Simulation summary

Ba2ZnV2O8 [P21/c, no. 14] was studied in r2SCAN, where its cell volume V equals 790.9 Å³, its number of atoms in the cell equals 52 and its volume per atom equals 15.21 Å³. Within PBE, SnSi3 [P3m1, no. 156] is found to have a cell volume V of 95.71 Å³ and a number of formula units Z of 1. Within r²SCAN+rVV10, Cs2NaLiSe2 [Ibam, no. 72] is found to have a cell volume V of 733.2 Å³, a number of atoms in the cell of 24 and a volume per atom of 30.55 Å³. Mn2Ni3Ge [P63/mmc] was studied in PBEsol, where its cell volume V (12 atoms) equals 145.0 Å³. NaPdBr5 [C2/c, no. 15] was studied in r²SCAN+rVV10, where its cell volume V (28 atoms) equals 767.5 Å³. Within r2SCAN, Re3Ru4Pt [P-6m2, no. 187] is found to have a cell volume V of 112.6 Å³, a number of atoms in the cell of 8 and a volume per atom of 14.08 Å³. Within r2SCAN, Nb5B6 [Cmmm, no. 65] is found to have a cell volume V (Z = 2) of 237.8 Å³. K2ZnSiTe4 [I-42m, no. 121] was studied in PET-OMat-S+D3(BJ) (machine-learned potential), where its cell volume V (Z = 2) equals 488.0 Å³. Within SevenNet-0 (machine-learned potential), Nb3Ru [Cmcm] is found to have a cell volume V (Z = 4) of 274.7 Å³. Within PET-OMat-S (machine-learned potential), Ni4GaGe3 [Im-3m, no. 229] is found to have a cell volume V of 205.6 Å³ and a number of atoms in the cell of 16. Within HSE06, Ca3Sc4O8 [R-3m, no. 166] is found to have a cell volume V (hexagonal axes) of 567.0 Å³ and a number of formula units Z of 3. Within SevenNet-0 (machine-learned potential), Nb2Se3 [P21/m, no. 11] is found to have a cell volume V (10 atoms) of 209.3 Å³. Within r2SCAN, Ti2H3 [Pn-3m, no. 224] is found to have a cell volume V of 83.00 Å³, a number of formula units Z of 2 and a volume per atom of 8.300 Å³. Within r2SCAN, CoNi3Pt2 [P2/m, no. 10] is found to have a cell volume V (12 atoms) of 149.9 Å³. C7H6BrNO [P212121, no. 19] was studied in r²SCAN+rVV10, where its cell volume V equals 678.4 Å³, its number of formula units Z equals 4 and its volume per atom equals 10.60 Å³. Al3Co [Pm-3m, no. 221] was studied in LDA, where its cell volume V (4 atoms) equals 51.97 Å³.